Computed values

## Pu2Pd2In (100) (P4/mbm), t_film = 3.7 Å
PBEsol+SOC results
remark: not the ground state; doubtful: the cells may be in different spin or electronic states, so their differences needn't come from the stated change
largest absolute orbital contribution to an atom's magnetic moment: 2.941 μ_B